First-principles data

Calculations on K2PdF6 (potassium palladium fluoride) (Fm-3m) with SevenNet-0+D3(BJ) (machine-learned potential) yield a unit cell volume of 572.5 Å³, a number of atoms in the cell of 36 and a volume per atom of 15.90 Å³.
With r²SCAN, we obtain for Co2Si (Pnma) a unit cell volume (12 atoms) of 125.0 Å³.
With MACE-MPA-0 (machine-learned potential), we obtain for MoSiC2 (P3m1) a cell volume V (4 atoms) of 46.86 Å³.
With r²SCAN, we obtain for Ni5Ge (nickel germanide) (Cmme) a cell volume V of 260.8 Å³, a number of atoms in the cell of 24 and a volume per atom of 10.87 Å³.
Calculations on Co5NiS8 (cobalt nickel sulfide) (F-43m) with GGA-PBEsol yield a conventional cell volume (Z = 4) of 771.3 Å³.
Calculations on AlAs4B3 (Pmm2) with GFN1-xTB (tight binding) yield a conventional cell volume of 142.3 Å³, a number of atoms in the cell of 8 and a volume per atom of 17.79 Å³.
With r²SCAN, we obtain for In12SeS3 (R-3m) a unit cell volume (hexagonal axes) of 1232 Å³ and a number of formula units Z of 3.
Calculations on Cu2GaAlSe4 (I-42m) with r²SCAN yield a unit cell volume (16 atoms) of 346.9 Å³ and a volume per atom of 21.68 Å³.
Calculations on In5GaAs6 (indium gallium arsenide) (P-4m2) with MACE-MPA-0 (machine-learned potential) yield a volume of the unit cell of 344.8 Å³, a number of formula units Z of 1 and a volume per atom of 28.73 Å³.
Calculations on ordered HgS0.25Se0.5Te0.25 (P-4m2) with GGA-PBEsol yield a cell volume (8 atoms) of 234.1 Å³ and a volume per atom of 29.26 Å³.
With HSE06, we obtain for IrSn2 (P42/mnm) a conventional cell volume of 147.0 Å³ and a number of formula units Z of 2.
With r²SCAN, we obtain for YCo2NiB (P4/mmm) a cell volume (5 atoms) of 60.95 Å³.
Calculations on Ti3AlGe (titanium aluminum germanide) (Pm-3m) with GGA-PBEsol yield a cell volume (5 atoms) of 98.89 Å³.
With HSE06, we obtain for GeSc2Se (C2/m) a unit-cell volume (Z = 2) of 166.9 Å³.
Calculations on intermetallic RhPd2Pt2 (C2/m) with r²SCAN yield a volume of the unit cell of 148.4 Å³, a number of atoms in the cell of 10 and a volume per atom of 14.84 Å³.
Calculations on ScAlIn2O6 (scandium aluminum indium oxide) (R3) with r²SCAN yield a volume of the unit cell (hexagonal axes) of 340.9 Å³, a number of atoms in the cell of 30 and a volume per atom of 11.36 Å³.
With GGA-PBEsol, we obtain for HgMg2SeTe2 (P1) (remark: doubtful: it relaxed to a cell whose proportions differ from the given one's by over 8%) a unit cell volume of 187.6 Å³, a number of formula units Z of 1 and a volume per atom of 31.26 Å³.
Calculations on SSb3Te2 (P-3m1) with r²SCAN+rVV10 yield a unit cell volume (Z = 2) of 363.4 Å³.
With GGA-PBEsol, we obtain for intermetallic TiCu (R-3m) a unit cell volume (hexagonal axes, 6 atoms) of 82.91 Å³.
Calculations on GeN4SiZr (Imma) with GGA-PBEsol yield a unit cell volume (28 atoms) of 299.2 Å³ and a volume per atom of 10.68 Å³.
Calculations on V5Fe (Cmmm) with SCAN+rVV10 yield a cell volume V of 148.0 Å³ and a number of atoms in the cell of 12.
Calculations on LiDyO2 (lithium dysprosium oxide) (Pnma) with HSE06 yield a unit-cell volume (Z = 4) of 197.3 Å³.
Calculations on BCNa (P63/mmc) with TM yield a unit cell volume of 56.40 Å³ and a number of formula units Z of 2.
Calculations on Ir4SnB2 (iridium tin boride) (I4/mcm) with r²SCAN yield a volume of the conventional unit cell (28 atoms) of 396.8 Å³.